Ba₂PtNiZn₆ (#225) | PBEsol+DMFT | Sommerfeld constant 12.82 mJ/(mol K²)
CoNi2Pt2 (C2) | PBEsol+DMFT | Sommerfeld constant 75.85 mJ/(mol K²)
Ti₂NbIn (#225), (110)-oriented surface, film thickness 4.6 Å | PBEsol+DMFT | Sommerfeld constant 10.316 mJ/(mol K²)
V11Co (Immm), -1.2% uniaxial strain along [001] | PBEsol+DMFT | Sommerfeld constant 41.21 mJ/(mol K²)
Hf₆Nb₂MoIn₃ (#65) | PBEsol+DMFT | Sommerfeld constant 19.68 mJ/(mol K²)
NbV2S6 (P-31m) | PBEsol+DMFT | Sommerfeld constant 34.083 mJ/(mol K²)
NiTaF6 (Fm-3m) | PBEsol+DMFT | Sommerfeld constant 84.48 mJ/(mol K²)
La₄Co₃Zn (#25), same cell size and shape as La₄Pt₃Zn | PBEsol+DMFT | Sommerfeld constant 40.576 mJ/(mol K²)
Ti₂Ag (#139) | PBEsol+DMFT | Sommerfeld constant 5.211 mJ/(mol K²)
Hf₄Ni (#139) | PBEsol+DMFT | Sommerfeld constant 12.530 mJ/(mol K²)
Cr₂Rh₅Pt (#139) | PBEsol+DMFT | Sommerfeld constant 75.504 mJ/(mol K²)
SrTiPt₂Ga (#119) | PBEsol+DMFT | Sommerfeld constant 15.545 mJ/(mol K²)